{"compound": "Rh2NbSn", "space_group": "I4/mmm", "system": "119Sn Mössbauer spectrum", "method": "DFT-r2SCAN", "Sn Mössbauer isomer shift with respect to CaSnO3 or SnO2 [mm/s]": 1.32, "Sn Mössbauer ΔEQ [mm/s]": -0.81, "zz component of the Sn electric-field-gradient tensor in its principal axis system [×10²¹ V/m²]": 9.77, "asymmetry parameter η of the Sn EFG tensor": 0.00}
{"compound": "Mg4Au3Sn", "space_group": "#166", "system": "tin-119 Mössbauer spectra", "method": "DFT-r2SCAN", "Sn Mössbauer isomer shift with respect to CaSnO3 or SnO2 [mm/s]": 2.29, "Sn Mössbauer ΔEQ [mm/s]": -0.21, "zz component of the Sn electric-field-gradient tensor in its principal axis system [×10²¹ V/m²]": 2.48, "asymmetry parameter η of the Sn EFG tensor": 0.00}
{"compound": "Nb6GaSn", "space_group": "#38", "system": "tin-119 Mössbauer spectra", "method": "DFT-r2SCAN", "Sn Mössbauer isomer shift with respect to CaSnO3 or SnO2 [mm/s]": 1.46, "Sn Mössbauer ΔEQ [mm/s]": 0.09, "zz component of the Sn electric-field-gradient tensor in its principal axis system [×10²¹ V/m²]": -0.99, "asymmetry parameter η of the Sn EFG tensor": 0.56}
{"compound": "CsAgSnBr6", "space_group": "#149", "system": "tin-119 Mössbauer spectra", "method": "r²SCAN+rVV10", "Sn Mössbauer isomer shift with respect to CaSnO3 or SnO2 [mm/s]": 1.07, "Sn Mössbauer ΔEQ [mm/s]": 0.02, "zz component of the Sn electric-field-gradient tensor in its principal axis system [×10²¹ V/m²]": -0.29, "asymmetry parameter η of the Sn EFG tensor": 0.00}
{"compound": "Rb2SnO2S", "space_group": "Cmcm", "system": "119Sn Mössbauer spectrum", "method": "DFT-r2SCAN", "Sn Mössbauer isomer shift with respect to CaSnO3 or SnO2 [mm/s]": 0.62, "Sn Mössbauer ΔEQ [mm/s]": 0.36, "zz component of the Sn electric-field-gradient tensor in its principal axis system [×10²¹ V/m²]": -4.36, "asymmetry parameter η of the Sn EFG tensor": 0.09}
{"compound": "La4In3Sn", "space_group": "#25", "system": "tin-119 Mössbauer spectra", "method": "DFT-r2SCAN", "Sn Mössbauer isomer shift with respect to CaSnO3 or SnO2 [mm/s]": 1.88, "Sn Mössbauer ΔEQ [mm/s]": 0.87, "zz component of the Sn electric-field-gradient tensor in its principal axis system [×10²¹ V/m²]": -10.0, "asymmetry parameter η of the Sn EFG tensor": 0.55}
{"compound": "Ni21SnB20", "space_group": "#221", "system": "tin-119 Mössbauer spectra", "method": "DFT-r2SCAN", "Sn Mössbauer isomer shift with respect to CaSnO3 or SnO2 [mm/s]": 2.69, "Sn Mössbauer ΔEQ [mm/s]": 0.00}
{"compound": "SrIrPdGaSn", "space_group": "#129", "system": "tin-119 Mössbauer spectra", "method": "DFT-r2SCAN", "Sn Mössbauer isomer shift with respect to CaSnO3 or SnO2 [mm/s]": 1.60, "Sn Mössbauer ΔEQ [mm/s]": 0.10, "zz component of the Sn electric-field-gradient tensor in its principal axis system [×10²¹ V/m²]": -1.24, "asymmetry parameter η of the Sn EFG tensor": 0.00}